Calculated properties

formula; space group; system; measured; functional; remark; top optical phonon [cm-1]
Ba2SrRuS6; I4/m; -; -; PBEsol; without LO-TO splitting; 354
hexagonal dysprosium(III) hydride; -; -; -; r²SCAN; "has imaginary modes; without LO-TO splitting"; 1401
RbCl2F; P4/mmm; -; -; HSE06; without LO-TO splitting; 497
trigonal BaInVF6; P3m1, #156; -; -; r2SCAN+U; without LO-TO splitting; 518
tetragonal Y3Sc2InN6; P4/mmm, #123; -; -; PBEsol; without LO-TO splitting; 633
rhombohedral MnTi2GeO6; R3, #146; -; -; r2SCAN+U; without LO-TO splitting; 673
triclinic Mo2RuTe4; P-1, #2; -; -; PET-OMat-S (machine-learned potential); without LO-TO splitting; 276
fluorite-type nickel disilicide; -; -; -; r²SCAN; without LO-TO splitting; 334
tetragonal PdIn2; I4/mcm, #140; biaxial ε_∥ = -0.8%, (100) plane; -; r²SCAN; without LO-TO splitting; 203
tetragonal Sr4Sb2O; I4mm, #107; in the unit cell of Sr4Bi2O; -; PBEsol; without LO-TO splitting; 270
Sc2SiS; R-3m; -; -; r²SCAN; without LO-TO splitting; 376
rhombohedral KBa3NbO6; R-3c, #167; -; -; r²SCAN; without LO-TO splitting; 651
Mg4TeSe3; Pm-3m; +2% biaxial strain in the (111) plane; -; HISS; without LO-TO splitting; 255
monoclinic BiAsO3; P21/c, #14; -; -; r²SCAN; without LO-TO splitting; 759
orthorhombic HfO2 (hafnium dioxide); Pca21, #29; -; HfO2 (monoclinic, P21/c): highest zone-centre phonon 774 cm⁻¹ (highest Raman-active mode, Raman spectroscopy); r²SCAN; without LO-TO splitting; 742
tetragonal Cs2La2Bi2S; I4/mmm, #139; -; -; PET-MAD-S 1.6 (machine-learned potential); without LO-TO splitting; 266
orthorhombic ZnTeO4; Pnc2, #30; -; -; r²SCAN; without LO-TO splitting; 748
triclinic MnTiV2O6; P1, #1; -; -; r2SCAN+U; without LO-TO splitting; 658
trigonal B7AlN4P4; P3m1, #156; -; -; PET-OMat-S (machine-learned potential); without LO-TO splitting; 1073
orthorhombic BaSrMnSe3; Cmcm, #63; -; -; r2SCAN+rVV10; "has imaginary modes; without LO-TO splitting"; 242
orthorhombic CdV2O6 (cadmium metavanadate); Amm2, #38; -; -; MACE-MPA-0+D3(BJ) (machine-learned potential); without LO-TO splitting; 1011
orthorhombic PtPd5GeSi2; Amm2, #38; -; -; PBEsol; without LO-TO splitting; 382
KSnAlF6; P1; -; -; PET-MAD-S 1.6+D3(BJ) (machine-learned potential); "doubtful; without LO-TO splitting"; 643
BaS2F10; C2/c; -; -; r2SCAN+rVV10; without LO-TO splitting; 811